monoclinic C$_{32}$H$_{32}$N$_2$O$_3$ (C2) was studied in r2SCAN+rVV10, where its shortest H–O bond length equals 0.97 Å, its shortest H–N bond length equals 1.01 Å, its shortest C–H bond length equals 1.08 Å, its shortest C–O bond length equals 1.35 Å, its distance between nearest carbon atoms equals 1.37 Å and its shortest C–N bond length equals 1.37 Å.
monoclinic PaCu$_2$Rb$_2$Se$_4$ (C2/m) was studied in r2SCAN+rVV10, where its shortest Cu–Se bond length equals 2.46 Å, its shortest Pa–Se bond length equals 2.85 Å and its shortest Rb–Se bond length equals 3.38 Å.